compound	space group	method	E$_f$ [eV per atom]
Sr4Ti3NbO12	Im-3m	r2SCAN+U	-3.40